First-principles data

- K3LuV2O8 in P-3m1, trigonal: SevenNet-0 (machine-learned potential) cell volume V 233.6 Å³, number of atoms in the cell 14
- CaSnTe2 in P4/mmm, tetragonal: PET-MAD-S 1.6 (machine-learned potential) cell volume V (4 atoms) 129.4 Å³, volume per atom 32.36 Å³
- SnFe3Ge2 in P6/mmm, hexagonal: DFT-r2SCAN cell volume V 94.46 Å³, number of atoms in the cell 6
- CoAgCu2 in Pmm2, orthorhombic: DFT-PBEsol cell volume V (4 atoms) 50.21 Å³
- La3Al in Pmmn: DFT-r2SCAN cell volume V (Z = 2) 245.6 Å³
- BaPd2Si4 in I4/mmm, tetragonal: DFT-r2SCAN cell volume V 298.2 Å³, number of formula units Z 2
- RuRh3 in P-6m2, hexagonal: DFT-PBEsol cell volume V 53.96 Å³, number of atoms in the cell 4
- TiV5Mo2 in I4/mmm, tetragonal: DFT-r2SCAN cell volume V (Z = 2) 227.4 Å³